Simulation summary

Task: estimate the PBEsol result for monoclinic PtPd2Cu6 (C2/m, #12).
Answer: unit cell volume (Z = 2) 226.1 Å³

Task: estimate the PBEsol result for monoclinic Li3Co2TaO6 (C2/m, #12).
Answer: cell volume (24 atoms) 223.4 Å³

Q: What does r2SCAN give for orthorhombic aluminum tungstate?
A: The cell volume is 1047 Å³, the number of atoms in the cell is 68 and the volume per atom is 15.40 Å³.

Q: What does r2SCAN give for orthorhombic Eu2Ni2Si (Immm, #71)?
A: The unit cell volume is 193.9 Å³ and the number of formula units Z is 2.